First-principles data

PET-OMat-S (machine-learned potential) gives Al5PAs2Sb2 (Imm2) a cell volume V (20 atoms) of 509.3 Å³.

PET-MAD-S 1.6 (machine-learned potential) predicts that Ag5F4I (I4/m) has a cell volume V (Z = 2) of 346.6 Å³ and a volume per atom of 17.33 Å³.